DFT results

RbKBi₂O₄ (C2, No. 5) / DFT (r2SCAN) / volume of the unit cell (16 atoms) 325.0 Å³
CuH₃NBr (P2₁, No. 4) / MACE-MPA-0+D3(BJ) (machine-learned potential) / unit cell volume (12 atoms) 148.4 Å³ / volume per atom 12.37 Å³
tetragonal LiGdW₂O₈ (I4̄, No. 82) / r²SCAN+U / unit cell volume (24 atoms) 299.5 Å³
NaAl₂TaN₄ (R3̄m, No. 166) / DFT (r2SCAN) / unit cell volume (hexagonal axes) 274.1 Å³ / number of atoms in the cell 24
Ba₂Ag₂Cu₂SeS₃ (Cm, No. 8) / BEEF-vdW / unit-cell volume 471.9 Å³ / number of formula units Z 2
NaNCSe (R3m, No. 160) / DFT (PBEsol) / volume of the unit cell (hexagonal axes) 259.0 Å³ / number of atoms in the cell 12
Ba2Zn2O2SeTe (P3m1) / DFT (r2SCAN) / unit-cell volume 195.6 Å³ / number of formula units Z 1 / volume per atom 24.46 Å³
C₄S₆ (P2₁/c, No. 14) / r²SCAN+D4 / conventional cell volume (Z = 4) 754.1 Å³
WReS₃Se (P3m1, No. 156) / PBE+D3(BJ) / conventional cell volume 108.2 Å³ / number of atoms in the cell 6
MgI₂ (P4/mmm, No. 123) / PBE+D3(BJ) / unit cell volume (Z = 1) 141.7 Å³
CuV₂F₁₂ (P1̄, No. 2) / r²SCAN+rVV10 / conventional cell volume (Z = 1) 179.2 Å³
K2NiF4-type Sr₂TiO₄ / optB86b-vdW / unit cell volume (Z = 2) 190.1 Å³
ZrO2 (P42/nmc) / DFT (PBE) / unit cell volume 69.63 Å³ / number of formula units Z 2
La₃Tl₃S₃TeSe₂ (Cm, No. 8) / DFT (PBEsol) / cell volume 727.7 Å³ / number of atoms in the cell 24
LaYScTe₃ (P2₁/m, No. 11) / r²SCAN+rVV10 / cell volume V 366.2 Å³ / number of atoms in the cell 12
W₄S₃Se₅ (P3m1, No. 156) / PBE+D3(BJ) / conventional cell volume (12 atoms) 226.3 Å³
MgSc₂In₃ (P2/m, No. 10) / r²SCAN+D3(BJ)-ATM / conventional cell volume 131.3 Å³ / number of atoms in the cell 6
In₄P₂AsSb (R3m, No. 160) / MACE-MPA-0 (machine-learned potential) / unit-cell volume (hexagonal axes) 709.9 Å³ / number of formula units Z 3
TiGe₃As₄O₂ (P1, No. 1) / MACE-MPA-0 (machine-learned potential) / unit-cell volume 234.6 Å³ / number of formula units Z 1
KPdAs (C2/m) / r²SCAN+rVV10 / unit cell volume (12 atoms) 301.8 Å³ / volume per atom 25.15 Å³
Cd₂Zn₂STe₂Se (Pm, No. 6) / PET-MAD-S 1.6 (machine-learned potential) / cell volume V (8 atoms) 221.8 Å³
Lu2SiPO6N (Cm) / hybrid DFT (HSE06) / unit-cell volume 269.3 Å³ / number of formula units Z 2 / volume per atom 12.24 Å³
Mg₇Co₃O₉ (P4/mmm, No. 123) / DFT (r2SCAN) / unit cell volume (19 atoms) 179.4 Å³ / volume per atom 9.440 Å³
LaY5Bi6 (C2/m) / DFT (PBEsol) / unit cell volume 747.6 Å³ / number of formula units Z 2 / volume per atom 31.15 Å³